Q: What does r²SCAN+rVV10 give for rhombohedral FrICl₆ in R3̄m, rhombohedral?
A: The electron effective mass in the ab plane is 1.6 m0 and the effective mass of electrons along the crystallographic c axis is 0.78 m0.

Task: estimate the DFT-r2SCAN result for rhombohedral Ba₄ScWReO₁₂ in R3m, rhombohedral.
Answer: electron effective mass in the ab plane 1.6 m0

Q: What does r²SCAN+rVV10 give for monoclinic KNaTl₂Cl₄ in P2/m, monoclinic?
A: The electron effective mass along b is 0.59 m0, the electron effective mass m* along a direction tilted 20° from the reciprocal axis a* is 0.61 m0 and the m_e* at 20° from c is 1.2 m0.

Task: estimate the DFT-r2SCAN result for triclinic Nb₂O₅ in P1̄, triclinic.
Answer: conduction-band effective mass along a 0.77 m0, electron effective mass along an axis tilted 18 degrees from [11̄1̄] 7.3 m0 and electron effective mass along an axis tilted 13 degrees from [011̄] 10 m0
Experimentally, Nb2O5 (phase not stated) has an electron mass of 3 m_e (density-of-states).

Q: What does DFT-r2SCAN give for monoclinic AgNb₂O₆ in P2₁/c, monoclinic?
A: The electron effective mass along b is 3.1 m0, the electron effective mass m_e* at 3° from a is 3.8 m0 and the m_e* (3° from c*) is 13 m0.

Q: What does DFT-r2SCAN give for tetragonal KBa₂Al₂F₁₁ in I4/mmm, tetragonal?
A: The electron effective mass in the ab plane is 0.63 m0 and the effective mass of electrons along the crystallographic c axis is 0.59 m0.

Q: What does r²SCAN+rVV10 give for KNaAgBr3 in P21/m?
A: The electron effective mass along b is 0.42 m0, the electron effective mass m_e* at 2° from a is 0.57 m0 and the m_e* (2° from c*) is 0.65 m0.

Task: estimate the DFT-r2SCAN result for tetragonal MgHg₂F₆ in P4₂/mnm, tetragonal.
Answer: electron effective mass in the ab plane 0.48 m0 and effective mass of electrons along the crystallographic c axis 0.46 m0